DFT results

According to PET-MAD, anharmonic (SCPH), at 300 K, on a structure that the potential relaxed and DFT didn't, ScWC2 (R-3m) (temperature: 300) has a volume at 300 K from SCPH with a machine-learned potential of 11.26 Å³ per atom and a vibrational entropy at 300 K by SCPH in a learned potential of 76.4 J/(mol K).
At the PET-OMat, anharmonic (SCPH), at 300 K, on a structure that the potential relaxed and DFT didn't level, Er3Tl4 (R-3) (temperature: 300) shows a volume at 300 K from SCPH with a machine-learned potential of 27.36 Å³ per atom and a vibrational entropy at 300 K by SCPH in a learned potential of 384.3 J/(mol K).
At the PET-OMAD, anharmonic (SCPH), at 300 K, on a structure that the potential relaxed and DFT didn't level, Cu1 Ge1 Na1 (I4/mmm, #139) (temperature: 300) shows a volume at 300 K from SCPH with a machine-learned potential of 19.35 Å³ per atom and a vibrational entropy at 300 K by SCPH in a learned potential of 111.3 J/(mol K).
At the PET-OMAD, anharmonic (SCPH), at 300 K, on a structure that the potential relaxed and DFT didn't level, Ge2 Ni1 Y3 Zn3 (P$\bar{6}$2m, #189) (temperature: 300) shows a volume at 300 K from SCPH with a machine-learned potential of 18.57 Å³ per atom and a vibrational entropy at 300 K by SCPH in a learned potential of 314.1 J/(mol K).
At the PET-MAD, anharmonic (SCPH), at 300 K, on a structure that the potential relaxed and DFT didn't level, B4 Ga3 O12 Y1 (R32, #155) (temperature: 300) shows a volume at 300 K from SCPH with a machine-learned potential of 9.67 Å³ per atom and a vibrational entropy at 300 K by SCPH in a learned potential of 284 J/(mol K).
At the PET-MAD, anharmonic (SCPH), at 300 K, on a structure that the potential relaxed and DFT didn't level, Ru1 Sc3 Si3 (C2/m, #12) (temperature: 300) shows a volume at 300 K from SCPH with a machine-learned potential of 17.56 Å³ per atom and a vibrational entropy at 300 K by SCPH in a learned potential of 175.7 J/(mol K).
At the PET-OMAD, anharmonic (SCPH), at 300 K, on a structure that the potential relaxed and DFT didn't level, Hf3 Ni1 O1 (Cmcm, #63) (temperature: 300) shows a volume at 300 K from SCPH with a machine-learned potential of 15.29 Å³ per atom and a vibrational entropy at 300 K by SCPH in a learned potential of 166.0 J/(mol K).
At the PET-OMAD, anharmonic (SCPH), at 300 K, on a structure that the potential relaxed and DFT didn't level, Cu4 Hf1 Te4 (I$\bar{4}$2m, #121) (temperature: 300) shows a volume at 300 K from SCPH with a machine-learned potential of 24.27 Å³ per atom and a vibrational entropy at 300 K by SCPH in a learned potential of 370.8 J/(mol K).